Calculated properties

## trigonal Pt2Al3 in P-3m1, no. 164
vdW-DF2 results
DOS within ~0.4 eV of E_F: 0.184 states/eV per atom